crystal & space group & case & theory & remark & result \\
\hline
CoPdPt & Cmcm, orthorhombic & - & DFT (r2SCAN) & - & real part of the dielectric function at 633 nm -15; imaginary dielectric function ε$_2$(633 nm) 28 \\
cheremnykhite (Pb$_3$Zn$_3$V$_2$TeO$_{14}$) & - & - & DFT (r2SCAN) & - & EFG V$_{zz}$ (V) -1.59 ×10²¹ V/m²; (V$_{xx}$ − V$_{yy}$)/V$_{zz}$ at the V site 0.00; size of the V NMR quadrupolar coupling C$_Q$ 2.00 MHz; max. NQR freq. (V) 0.430 MHz; EFG V$_{zz}$ (Te) 0.56 ×10²¹ V/m²; (V$_{xx}$ − V$_{yy}$)/V$_{zz}$ at the Te site 0.00 \\
Ba$_2$Bi$_2$O$_5$ & P2$_1$/c, monoclinic & valence-band holes & r2SCAN + SOC & - & maximum S²σ/τ at 300 K 9.1 ×10¹⁰ W/(m K² s); maximum S²σ/τ at 600 K 20 ×10¹⁰ W/(m K² s); maximum S²σ/τ at 900 K 23 ×10¹⁰ W/(m K² s) \\
phosphorene/tungsten disulfide van der Waals heterostructure & - & - & r2SCAN+rVV10 & - & areal binding energy 18.81 meV Å⁻²; interlayer separation 3.449 Å; dipole-induced potential step at the interface 0.036 eV \\
Pm-3n Nb3Te(111) on P63/mmc Ru(0001) & - & - & r2SCAN+rVV10 & - & work of interfacial separation 4.24 J m-2; d$_{min}$ (film–substrate) 2.55 Å; ΔΦ (film relative to the substrate) -1.41 eV \\
CuGe$_2$Sb$_2$ & P3m1, trigonal & - & r2SCAN+rVV10 & - & formation energy from the elements 0.04 eV per atom \\
tetrapalladium sulfide (100) [P$\bar{4}$2$_1$c] on top of lanthanum copper oxyselenide (101) [P4/nmm] & - & - & r2SCAN+rVV10 & - & d$_{min}$ (film–substrate) 2.07 Å; interfacial dipole shift 0.69 eV \\
Rh$_6$Sn$_3$B$_2$Bi$_2$ & P$\bar{6}$2m, hexagonal & - & DFT (r2SCAN) & - & B 2p orbital occupancy per atom 2.3; centre of gravity of the occupied B 2p states with respect to the Fermi energy -4.90 eV; Bi 6s orbital occupancy per atom 1.8; centre of gravity of the occupied Bi 6s states with respect to the Fermi energy -11.27 eV; Bi 6p orbital occupancy per atom 3.0; centre of gravity of the occupied Bi 6p states with respect to the Fermi energy -3.69 eV \\
ZrTi$_2$Pd$_9$ & P4/mmm, tetragonal & - & DFT (r2SCAN) & - & R(450 nm) 59 %; R(550 nm) 67 %; R(633 nm) 65 %; R(650 nm) 64 % \\
K$_2$Au & P6/mmm, hexagonal & lattice fixed to that of K$_2$Cu & PET-OMAD-S (machine-learned potential) & - & elastic constant C$_{11}$ 17.91 GPa; elastic constant C$_{12}$ 18.86 GPa; elastic constant C$_{13}$ 2.81 GPa; elastic constant C$_{33}$ 28.41 GPa; elastic constant C$_{44}$ 7.67 GPa \\
I4/mmm Gd2BiO2(101) on Pbcn BiVO4(010) & - & - & r2SCAN+rVV10 & this method failed a lab check: work of separation & work of interfacial separation 1.10 J m-2 \\
Nd4N2Te3 & Pnma & - & r2SCAN+rVV10 & 4f levels left out & band gap pressure coefficient -42.7 meV/GPa; calculated volumetric deformation potential of the energy gap 2.42 eV; calculated a$_V$ (lowest direct gap) 3.20 eV; bulk modulus −V(∂P/∂V) 56.8 GPa \\
Mg$_5$P$_8$ & C2/m, monoclinic & - & DFT (r2SCAN) & - & V/N 18.3 Å³/atom \\
PtAuTeO$_6$ & C2/c, monoclinic & - & DFT (r2SCAN) & - & EFG V$_{zz}$ (Te) -15.7 ×10²¹ V/m²; (V$_{xx}$ − V$_{yy}$)/V$_{zz}$ at the Te site 0.63 \\
Ca$_2$InSbN & P4/mmm, tetragonal & - & DFT (r2SCAN) & - & electronic density of states N(E$_F$) with SO coupling 0.16 per eV per atom \\
alpha-platinic oxide & P6$_3$mc, hexagonal & vanadium incorporated on the Pt sublattice & r2SCAN+rVV10 with HSE06 band edges & - & ZPL energy for hole capture by the -1 charge state 1.98 eV; d$_{FC}$ (hole capture, initial charge state -1) 0.21 eV; average phonon energy for hole capture in charge state -1 68 meV; peak emission energy E$_{em}$ for hole capture at charge -1 (if radiative) 1.77 eV \\